Simulation summary

At the r2SCAN meta-GGA level, M-fergusonite TbNbO₄ shows an electron density of states mass of 3.7 m_e, an effective density of conduction states at 300 K of 1.8e+20 per cm³, a distance to the next conduction band of 0.00 eV, a hole mass of 2.2 m_e, a hole density of states mass of 2.7 m_e and an effective density of valence states at 300 K of 1.1e+20 per cm³.
At the r2SCAN meta-GGA level, Sr₅Cr₂N₆ in C2/c, no. 15 shows an electron density of states mass of 0.95 m_e, an effective density of conduction states at 300 K of 2.3e+19 per cm³, a distance to the next conduction band of its spin of 0.29 eV, a hole mass of 3.6 m_e, a hole density of states mass of 4.2 m_e and an effective density of valence states at 300 K of 2.2e+20 per cm³.
According to r2SCAN meta-GGA, double perovskite Sr₂InSbO₆ has an electron density of states mass of 0.38 m_e, an effective density of conduction states at 300 K of 5.8e+18 per cm³, a distance to the next conduction band of 2.72 eV, a hole mass of 2.4 m_e, a hole density of states mass of 4.0 m_e and an effective density of valence states at 300 K of 2e+20 per cm³.
According to r2SCAN+rVV10, C₃₂H₃₂ClN₄O₄Ru₂ in I4̄, no. 82 has an electron density of states mass of 13 m_e, an effective density of conduction states at 300 K of 1.2e+21 per cm³, a distance to the next conduction band of its spin of 0.13 eV, a hole density of states mass of 13 m_e, an effective density of valence states at 300 K of 1.2e+21 per cm³ and a distance to the next valence band of its spin of 0.32 eV.
At the r2SCAN meta-GGA level, NdSm₃Cu₂O₈ in P4mm, no. 99 shows an electron density of states mass of 1.6 m_e, an effective density of conduction states at 300 K of 5.1e+19 per cm³, a distance to the next conduction band of its spin of 0.07 eV, a hole mass of 0.50 m_e, a hole density of states mass of 1.9 m_e and an effective density of valence states at 300 K of 6.7e+19 per cm³.
At the r2SCAN+rVV10 level, RbErTe4 in P4/nbm shows an electron density of states mass of 2.7 m_e, an effective density of conduction states at 300 K of 1.1e+20 per cm³, a distance to the next conduction band of 0.00 eV, a hole mass of 0.38 m_e, a hole density of states mass of 0.88 m_e and an effective density of valence states at 300 K of 2.1e+19 per cm³.
According to r2SCAN meta-GGA, Ba₂GaTaO₆ in R3̄m, no. 166 has an electron density of states mass of 1.8 m_e, an effective density of conduction states at 300 K of 5.9e+19 per cm³, a distance to the next conduction band of 0.24 eV, a hole mass of 3.8 m_e, a hole density of states mass of 3.3 m_e and an effective density of valence states at 300 K of 1.5e+20 per cm³.
According to r2SCAN meta-GGA, YAgS2 in Pnma has an electron density of states mass of 0.56 m_e, an effective density of conduction states at 300 K of 1e+19 per cm³, a distance to the next conduction band of 0.24 eV, a hole mass of 0.80 m_e, a hole density of states mass of 2.5 m_e and an effective density of valence states at 300 K of 1e+20 per cm³.
At the r2SCAN meta-GGA level, β-HgCrO₄ shows an electron density of states mass of 2.7 m_e, an effective density of conduction states at 300 K of 1.1e+20 per cm³, a distance to the next conduction band of 0.22 eV, a hole mass of 1.8 m_e, a hole density of states mass of 1.7 m_e and an effective density of valence states at 300 K of 5.4e+19 per cm³.
At the r2SCAN meta-GGA level, Ag₂Cr₂AsS₆ in C2/m, no. 12 shows an electron density of states mass of 4.8 m_e, an effective density of conduction states at 300 K of 2.7e+20 per cm³, a distance to the next conduction band of its spin of 0.47 eV, a hole mass of 1.4 m_e, a hole density of states mass of 5.4 m_e and an effective density of valence states at 300 K of 3.1e+20 per cm³.
At the r2SCAN+rVV10 level, SrAgScTe₃ in P2₁/m, no. 11 shows an electron density of states mass of 0.70 m_e, an effective density of conduction states at 300 K of 1.5e+19 per cm³, a distance to the next conduction band of 0.23 eV, a hole mass of 0.42 m_e, a hole density of states mass of 0.61 m_e and an effective density of valence states at 300 K of 1.2e+19 per cm³.
According to r2SCAN+rVV10, C9H8ClNO3 in P-1 has an electron density of states mass of 5.9 m_e, an effective density of conduction states at 300 K of 3.6e+20 per cm³, a distance to the next conduction band of 0.11 eV, a hole mass of 6.7 m_e, a hole density of states mass of 6.2 m_e and an effective density of valence states at 300 K of 3.8e+20 per cm³.
According to r2SCAN+U, CsUCl₅ in C2/c, no. 15 has an electron density of states mass of 18 m_e, an effective density of conduction states at 300 K of 1.9e+21 per cm³, a distance to the next conduction band of its spin of 0.27 eV, a hole density of states mass of 17 m_e, an effective density of valence states at 300 K of 1.8e+21 per cm³ and a distance to the next valence band of its spin of 0.04 eV.
According to r2SCAN+rVV10, Rb₂Tl₂HgBr₆ in C2/m, no. 12 has an electron density of states mass of 3.4 m_e, an effective density of conduction states at 300 K of 1.6e+20 per cm³, a distance to the next conduction band of 1.62 eV, a hole mass of 1.1 m_e, a hole density of states mass of 1.8 m_e and an effective density of valence states at 300 K of 6.1e+19 per cm³.
At the r2SCAN+rVV10 level, Tl₃YSc₂Se₆ in C2/m, no. 12 shows an electron density of states mass of 3.1 m_e, an effective density of conduction states at 300 K of 1.4e+20 per cm³, a distance to the next conduction band of 0.01 eV, a hole mass of 0.27 m_e, a hole density of states mass of 0.31 m_e and an effective density of valence states at 300 K of 4.4e+18 per cm³.
At the r2SCAN meta-GGA level, BaTiRuO₆ in P312, no. 149 shows an electron density of states mass of 8.5 m_e, an effective density of conduction states at 300 K of 6.2e+20 per cm³, a distance to the next conduction band of its spin of 0.46 eV, a hole mass of 3.4 m_e, a hole density of states mass of 5.9 m_e and an effective density of valence states at 300 K of 3.6e+20 per cm³.